DFT results

r²SCAN+rVV10 predicts that the strontium lanthanum phosphide Sr3LaP3 (space group #198) (at a temperature of 600 K) has a lattice thermal conductivity of 1.1 W/(m K), an isotopically pure lattice thermal conductivity of 1.1 W/(m K), a lattice thermal conductivity in 100 nm grains of 0.95 W/(m K), a lattice thermal diffusivity of 0.73 mm²/s, an isochoric heat capacity of 1.48 MJ/(m³ K) and a heat capacity weighted anharmonic linewidth percent of frequency of 4.3. MACE-MPA-0 (machine-learned potential) gives BaLaO6RuSr (space group #146) (uniaxial [11-20] strain of +3%, laterally clamped) (remark: not the ground state) a lowest optical phonon at the zone centre (negative if imaginary) of 81.91 cm⁻¹. optB86b-vdW gives MgAuZn intermetallic (space group #74) a volume of 17.4 Å³ per atom. r²SCAN with HSE06's shift predicts that amorphous In81Zn19 oxide (remark: a learned potential made the glass) has a refractive index at 633 nm of 2.166. r²SCAN+rVV10 shifted to the HSE06 gap gives Se5Si2Sr2 (space group #14) an onset of direct absorption at 1 per μm of 3.04 eV, a calculated onset above band gap of 0.20 eV, an onset of direct absorption at 10 per μm of 3.45 eV, a direct absorption at 589 nm of 0.00 per μm and an efficiency of an ideal solar cell 0.5 μm thick by direct absorption of 3.7 %. r²SCAN with HSE06 band edges predicts that an O vacancy defect in R-niobium pentoxide (Wyckoff 4i, at 0.15 0 0.51 in direct coordinates) (remark: further charges may be stable) has a transition level above valence band (+2/+1) of 3.33 eV. r2SCAN meta-GGA predicts that the copper gold germanide Cu6AuGe2 (space group #71) has a field gradient Vzz (Ge) of 7.78 ×10²¹ V/m², a field gradient's asymmetry (Ge) of 0.29, a quadrupole coupling size (Ge) of 36.9 MHz and a highest NQR line (Ge) of 6.10 MHz. r2SCAN meta-GGA predicts that the sodium copper tantalum sulfide Na2CuTaS4 (space group #121) has a lowest optical phonon at the zone centre (negative if imaginary) of 67.83 cm⁻¹. r2SCAN meta-GGA predicts that CaP2Si (space group #15) has an electron mass (at 2° from a) of 0.33 m_e, an electron mass (along b) of 0.38 m_e and an electron mass (at 2° from the normal to the ab plane) of 0.96 m_e. In experiments on CsBr (Pm-3m), the band gap is 7.3 eV (CsCl type, mostly low-temperature values). r²SCAN+rVV10 with independent particles and HSE06's gap, where absorption reaches 1 per μm predicts that CsCl-type cesium bromide (geometry from r2SCAN plus rVV10 nonlocal correlation) has a calculated optical gap of 5.79 eV. r²SCAN+U predicts that the magnesium cobalt iron oxide MgCoFe4O8 (space group #160) (at a temperature of 600 K) has a lattice thermal conductivity of 8.4 W/(m K), an isotopically pure lattice thermal conductivity of 8.5 W/(m K), a lattice thermal conductivity in 100 nm grains of 5.3 W/(m K), a lattice thermal diffusivity of 2.3 mm²/s, an isochoric heat capacity of 3.62 MJ/(m³ K) and a heat capacity weighted anharmonic linewidth percent of frequency of 3.8. r²SCAN with HSE06 band edges predicts that a Cu antisite on the Si site in CdCu2S4Si (space group #31) (under the most favorable growth conditions for the defect) has a formation energy with Fermi level at valence band top (charge -3) of 6.27 eV. r2SCAN meta-GGA gives AsCuF7 (space group #74) a net moment of 0.00 μB per atom. HSE06 + spin-orbit coupling predicts that hole transport in strontium aluminum molybdenum oxide Sr4Al6MoO16 (space group #119) has a highest power factor over relaxation time (300 K) of 4.9 ×10¹⁰ W/(m K² s), a highest power factor over relaxation time (600 K) of 11 ×10¹⁰ W/(m K² s) and a highest power factor over relaxation time (900 K) of 13 ×10¹⁰ W/(m K² s). r2SCAN meta-GGA gives LaCu4Zn intermetallic (space group #216) a states at the Fermi level per eV per atom of its element (La 5d) of 0.73, a states at the Fermi level per eV per atom of its element (La 4f) of 0.17, a states at the Fermi level per eV per atom of its element (Cu 3d) of 0.14 and a states at the Fermi level per eV per atom of its element (Zn 3d) of 0.004. DFT (PBEsol) gives UBiTe (space group P4/nmm) an energy of formation of -0.31 eV per atom. r²SCAN+U predicts that TlIn2PuCl6 (space group P21/c) has an electrons per atom (filled shells, Pu 6d) of 1.8, an electrons per atom (filled shells, Pu 5f) of 5.2, a band centre from the valence band top (filled shells, Pu 5f) of -0.65 eV, an electrons per atom (filled shells, Cl 3p) of 5.4 and a band centre from the valence band top (filled shells, Cl 3p) of -2.87 eV. PET-OMat-S (machine-learned potential) gives AlGa4P3Sb2(010) (space group #8) (8.1-Å-thick slab) a surface energy of 0.55 J/m². HSE06 hybrid DFT gives AlCHf2 MAX phase an elastic constant C33 of 275.8 GPa, an elastic constant C44 of 112.1 GPa, a Poisson's ratio (Hill average) of 0.179, a longitudinal speed of sound in a polycrystal of 5.516 km/s, a transverse speed of sound in a polycrystal of 3.448 km/s and an elastic Debye temperature of 443.2 K. r²SCAN+U+rVV10 predicts that AgCl2Fe2I6 (space group #147) has a states at Fermi level with spin-orbit coupling of 0.46 per eV per atom. r²SCAN+U gives MnO8P2Zn2 (space group #14) a hole mass (at 2° from a) of 20 m_e, a hole mass (along b) of 31 m_e and a hole mass (at 2° from the normal to the ab plane) of 49 m_e. r2SCAN meta-GGA predicts that the (001) surface of Zn2(BO3)(OH) (space group P21) (ending in H over O) has a filled surface states above valence top of 0.11 eV and a tensile surface stress averaged over directions of -0.3 N/m. HSE06 hybrid DFT gives CuFrO8S2 (space group #2) a calculated least direct gap of 2.24 eV, a calculated band gap with spin-orbit coupling of 2.21 eV and a calculated least direct gap with spin-orbit coupling of 2.24 eV. AFQMC predicts that B4PAsSb2 (space group Pmm2) has a cohesive energy of 4.443 eV/atom. HSE06 hybrid DFT gives pseudocubic P4Si3(100) (space group #215) (terminated by a half-occupied layer of Si, with 2 P beneath, from the bulk band edges) a surface electron affinity of 4.52 eV. r2SCAN meta-GGA gives a Co-for-Cu substitution in MgPtCuIn intermetallic (space group #216) (1 out of 8) a density of states within about 0.4 eV of the Fermi level of 0.312 states/eV per atom, a spin polarisation near the Fermi level of -4.04 %, a net spin moment of the cell of 1.642 μB and a largest spin moment on one atom of 1.768 μB. r2SCAN meta-GGA gives zinc-blende beryllium sulfide (space group #216) a vibrational free energy (50 K) of 75 meV/atom, a vibrational free energy (100 K) of 75 meV/atom, a vibrational free energy (200 K) of 69 meV/atom, a vibrational free energy (298 K) of 57 meV/atom, a vibrational free energy (600 K) of -13 meV/atom and a vibrational free energy (1000 K) of -162 meV/atom. MACE-MPA-0+D3(BJ) (machine-learned potential) gives AuCsO8Se2 (space group #2) a bulk modulus of 18 GPa. r²SCAN+rVV10 with HSE06 band edges predicts that a Li-for-Hg substitution in magnesium mercury cadmium selenide Mg2HgCdSe4 (space group #121) (remark: further charges may be stable) has a transition level above valence band (0/-1) of 0.38 eV and a transition level below conduction band (0/-1) of 1.60 eV. r²SCAN+rVV10 gives the lanthanum gallium telluride La5GaTe4 (space group #87) an electrons per atom (filled shells, La 5d) of 2.1, a band centre from the Fermi level (filled shells, La 5d) of -2.66 eV, an electrons per atom (filled shells, La 4f) of 0.2, a band centre from the Fermi level (filled shells, La 4f) of -2.06 eV, an electrons per atom (filled shells, Ga 4s) of 1.2 and a band centre from the Fermi level (filled shells, Ga 4s) of -5.56 eV. r2SCAN meta-GGA gives HfZn intermetallic (space group #221) an energy of formation of -0.24 eV per atom. r²SCAN+SOC gives neutral H in an interstitial position in GeSi5Ti2V8 (space group #1) (32 atoms per supercell) a density of states within about 0.4 eV of the Fermi level of 0.707 states/eV per atom.